{"compound": "zinc-blende InP", "space_group": "F-43m", "system": "+2.4% uniaxial strain along [110], other dimensions held", "method": "TPSS", "electron band mass [m₀]": 0.04, "observed": "unstrained InP (F-43m): electron mass = 0.078 m_e (298 K)"}
{"compound": "antifluorite dilithium selenide", "space_group": "Fm-3m, no. 225", "method": "PBEsol", "electron band mass [m₀]": 0.37}